## Ag4Ni3Sb2O10 (C2/m, #12)
r²SCAN+U results
minimum antimony–oxygen bond distance d_min: 1.98 Å
minimum nickel–oxygen bond distance d_min: 2.07 Å
minimum silver–oxygen bond distance d_min: 2.09 Å

## BaAl2Ge2 (Pnma, #62)
r2SCAN meta-GGA results
4p orbital population per Ge atom (occupied states): 3.4
band center ε_4p − EF of occupied Ge states: -2.86 eV

## Ca2PtP2 (C2/m, #12)
r2SCAN meta-GGA results
plasma frequency ωp: 2.96 eV
√⟨v_F²⟩: 5.13 ×10⁵ m/s
figure of merit ρ0λ: 31.1 ×10⁻¹⁶ Ω m²
lowest Drude plasma frequency: 0.98 eV
maximum plasma frequency: 4.64 eV
figure of merit ρλ along the optimal transport axis: 13.7 ×10⁻¹⁶ Ω m²

## Ti3SiC (Cmcm)
r2SCAN meta-GGA results
shear modulus: 114 GPa
modulus of elasticity: 280 GPa

## FePSe (P2_1/c, #14), T/K = 300
r2SCAN meta-GGA results
median phonon mean free path for heat conduction: 89 nm
median group velocity of heat-carrying phonons: 3.9 km s⁻¹
median heat-carrier lifetime: 21 ps

## PdAu2 (C2/m, #12)
r2SCAN meta-GGA results
R(450 nm): 52 %
R(550 nm): 56 %
R(633 nm): 60 %
R(650 nm): 60 %

## LaMn2SiN (Cmcm, #63)
r2SCAN meta-GGA results
first-order pressure coefficient of the electronic gap: -16.3 meV/GPa
calculated change in band gap per unit volumetric strain: 1.56 eV
calculated dE_g^dir/d ln V: 1.66 eV
d ln M/d ln V: 0.94
bulk modulus: 95.7 GPa

## VNi2Ga/AlGaAs2 (001) metal-semiconductor junction
r2SCAN meta-GGA results
interfacial energy σ: 0.50 J/m^2

## Ba5Sn3 (I4/mcm, #140)
HSE06 + SOC results
intrinsic Saa(300 K): 79 μV K⁻¹
intrinsic Saa(600 K): 73 μV K⁻¹
intrinsic Saa(900 K): 57 μV K⁻¹
intrinsic c-axis thermopower at 600 K: -115 μV K⁻¹
intrinsic c-axis thermopower at 900 K: -137 μV K⁻¹

## GaSb15Br48 (Cm, #8), (210) surface
r²SCAN+rVV10 results
surface energy σ: 0.1 J/m^2

## Cs3TbBi2Te6 (C2/m, #12)
r²SCAN+rVV10 results
minimum terbium–tellurium bond distance d_min: 3.12 Å
minimum bismuth–tellurium bond distance d_min: 3.16 Å
minimum cesium–tellurium bond distance d_min: 3.78 Å

## Y4InSnN (Cmcm)
r2SCAN meta-GGA results
Fermi-level density of states g(EF) in the presence of SOC: 0.10 per eV per atom

## Mn3FeP4 (Pm, #6)
r2SCAN meta-GGA results
elastic constant C11: 322 GPa
elastic constant C12: 46.3 GPa
elastic constant C13: 58.3 GPa
elastic constant C22: 224 GPa
elastic constant C23: 62.5 GPa
elastic constant C33: 282 GPa

## CsNa2As (R-3m, #166)
r2SCAN meta-GGA results
mh* (harmonic average over directions): 0.331 m0
arithmetic mean of the Voigt and Reuss shear moduli: 9.45 GPa
Hill Young's modulus EH: 22.93 GPa
C11: 47.77 GPa
C12: 11.01 GPa

## copper(II) molybdate (P2_1/m, #11)
r²SCAN+rVV10 results
largest atom-resolved magnetic moment: 0.66 μB
volume magnetization μ0M: 0.00 T
energetic preference for ferromagnetism over the lowest-lying alternative ordering: -32 meV per magnetic atom

## Pd2In3 (P-3m1), Fe substituting for Pd, 1 in 12
r2SCAN meta-GGA results
substitutional energy: 1.9 eV